Crystal & Symmetry & Method & Result \\
\hline
AlGaInN3 & Cm & PET-OMAD-S (machine-learned potential) & volume of the unit cell 295.3 Å³; number of formula units Z 4; volume per atom 12.31 Å³ \\
KF2H & P63/mmc & r2SCAN & volume of the unit cell 135.9 Å³; number of formula units Z 2 \\
Cu4SnPb7 & P-43m & r2SCAN+SOC & volume of the unit cell 297.1 Å³; number of formula units Z 1 \\
diamond cubic silicon & Fd-3m & r2SCAN & volume of the unit cell (8 atoms) 161.4 Å³ \\